According to r2SCAN, monoclinic AgSc(SeO4)2 (space group C2/m) has a phonon entropy at 50 K of 38 J/(mol K), a phonon entropy at 100 K of 97 J/(mol K), a phonon entropy at 200 K of 200 J/(mol K), a phonon entropy at 298 K of 281 J/(mol K), a phonon entropy at 600 K of 456 J/(mol K) and a phonon entropy at 1000 K of 599 J/(mol K).

According to r²SCAN+rVV10, K4CdBr6 (space group R-3c) has a phonon entropy at 50 K of 99 J/(mol K), a phonon entropy at 100 K of 236 J/(mol K), a phonon entropy at 200 K of 410 J/(mol K), a phonon entropy at 298 K of 517 J/(mol K), a phonon entropy at 600 K of 707 J/(mol K) and a phonon entropy at 1000 K of 847 J/(mol K).

According to r2SCAN, orthorhombic YMoN3 (space group Pmc2_1) has a phonon entropy at 50 K of 5.5 J/(mol K), a phonon entropy at 100 K of 23.0 J/(mol K), a phonon entropy at 200 K of 62.0 J/(mol K), a phonon entropy at 298 K of 95.0 J/(mol K), a phonon entropy at 600 K of 168.0 J/(mol K) and a phonon entropy at 1000 K of 228.0 J/(mol K).

At the r2SCAN level, tetragonal PbZr3O8 (space group I-42m) shows a phonon entropy at 50 K of 18 J/(mol K), a phonon entropy at 100 K of 64 J/(mol K), a phonon entropy at 200 K of 161 J/(mol K), a phonon entropy at 298 K of 244 J/(mol K), a phonon entropy at 600 K of 425 J/(mol K) and a phonon entropy at 1000 K of 571 J/(mol K).

At the r2SCAN level, SrRu2O6 (space group P63/mcm) shows a phonon entropy at 50 K of 13.5 J/(mol K), a phonon entropy at 100 K of 46.8 J/(mol K), a phonon entropy at 200 K of 116.1 J/(mol K), a phonon entropy at 298 K of 176.4 J/(mol K), a phonon entropy at 600 K of 311.4 J/(mol K) and a phonon entropy at 1000 K of 420.3 J/(mol K).

According to r2SCAN, Sn3(P2O7)2 (space group P21/c) has a phonon entropy at 50 K of 42 J/(mol K), a phonon entropy at 100 K of 116 J/(mol K), a phonon entropy at 200 K of 260 J/(mol K), a phonon entropy at 298 K of 382 J/(mol K), a phonon entropy at 600 K of 664 J/(mol K) and a phonon entropy at 1000 K of 907 J/(mol K).

At the r2SCAN level, monoclinic SnTaO3 (space group C2) shows a phonon entropy at 50 K of 16.0 J/(mol K), a phonon entropy at 100 K of 42.0 J/(mol K), a phonon entropy at 200 K of 86.5 J/(mol K), a phonon entropy at 298 K of 122.0 J/(mol K), a phonon entropy at 600 K of 197.5 J/(mol K) and a phonon entropy at 1000 K of 258.5 J/(mol K).

At the r2SCAN level, tetragonal ordered NaMgAs0.5P0.5 (space group P4mm) shows a phonon entropy at 50 K of 9.0 J/(mol K), a phonon entropy at 100 K of 30.6 J/(mol K), a phonon entropy at 200 K of 68.1 J/(mol K), a phonon entropy at 298 K of 94.8 J/(mol K), a phonon entropy at 600 K of 144.9 J/(mol K) and a phonon entropy at 1000 K of 182.7 J/(mol K).

At the r2SCAN level, trigonal K2Pb2Ge2O7 (space group P-3) shows a phonon entropy at 50 K of 60 J/(mol K), a phonon entropy at 100 K of 143 J/(mol K), a phonon entropy at 200 K of 274 J/(mol K), a phonon entropy at 298 K of 372 J/(mol K), a phonon entropy at 600 K of 571 J/(mol K) and a phonon entropy at 1000 K of 729 J/(mol K).

According to r2SCAN, NaNbSeS (space group P63mc) has a phonon entropy at 50 K of 6.4 J/(mol K), a phonon entropy at 100 K of 28.8 J/(mol K), a phonon entropy at 200 K of 75.6 J/(mol K), a phonon entropy at 298 K of 110.0 J/(mol K), a phonon entropy at 600 K of 176.4 J/(mol K) and a phonon entropy at 1000 K of 226.4 J/(mol K).

According to r2SCAN, monoclinic Zr3O3N2 (space group Cm) has a phonon entropy at 50 K of 6.4 J/(mol K), a phonon entropy at 100 K of 31.2 J/(mol K), a phonon entropy at 200 K of 90.4 J/(mol K), a phonon entropy at 298 K of 144.8 J/(mol K), a phonon entropy at 600 K of 263.2 J/(mol K) and a phonon entropy at 1000 K of 360.0 J/(mol K).

According to r²SCAN+U, rhombohedral NiFeO3 (space group R3) has a phonon entropy at 50 K of 2.5 J/(mol K), a phonon entropy at 100 K of 14.0 J/(mol K), a phonon entropy at 200 K of 49.5 J/(mol K), a phonon entropy at 298 K of 83.5 J/(mol K), a phonon entropy at 600 K of 158.5 J/(mol K) and a phonon entropy at 1000 K of 219.5 J/(mol K).